First-principles data

intermetallic Au3In (I4/mmm, #139) was studied in PET-OMat-S (machine-learned potential), where its conventional cell volume equals 151.3 Å³ and its number of atoms in the cell equals 8.
Zr6FeTe2 (P-62m) was studied in LDA, where its cell volume (9 atoms) equals 180.4 Å³.
Within PBEsol, GaGeTe3 (P21/m, #11) is found to have a unit cell volume of 282.4 Å³ and a number of atoms in the cell of 10.
Au2HgGeS2Se2 (C2, #5) was studied in LDA, where its cell volume equals 360.4 Å³ and its number of atoms in the cell equals 16.